Q: What does r²SCAN give for tetragonal neptunium trioxide (NpO₃) (space group I4/mcm, No. 140)?
A: The sizes of spin moments (with spin-orbit coupling, Np) is 0.87 μB.

Task: estimate the r²SCAN result for trigonal GdK₃Sb₂O₆ (space group P3̄m1, No. 164).
Answer: sizes of spin moments (with spin-orbit coupling, Gd) 6.83 μB and net spin moment (with spin-orbit coupling) 6.97 μB per formula unit

Q: What does r²SCAN give for LiCmO2 (space group P21/c)?
A: The sizes of spin moments (with spin-orbit coupling, Cm) is 6.19 μB.

Q: What does r2SCAN+U give for tetragonal NpBaKO₄ (space group I4mm, No. 107)?
A: The sizes of spin moments (with spin-orbit coupling, Np) is 1.63 μB.

Task: estimate the r²SCAN result for orthorhombic FeWSi (space group Pnma, No. 62).
Answer: sizes of spin moments (with spin-orbit coupling, Fe) 2.07 μB

Q: What does r2SCAN+U give for CuMg2Ta2O8 (space group C2/c)?
A: The sizes of spin moments (with spin-orbit coupling, Cu) is 0.75 μB and the net spin moment (with spin-orbit coupling) is 1.00 μB per formula unit.

Q: What does r²SCAN give for trigonal SnCr₂Tl₂S₆ (space group P3̄1m, No. 162)?
A: The sizes of spin moments (with spin-orbit coupling, Cr) is 2.76 μB.

Task: estimate the r²SCAN result for tetragonal Zn₂Pt₉Ni (space group P4/mmm, No. 123).
Answer: sizes of spin moments (with spin-orbit coupling, Ni) 0.97 μB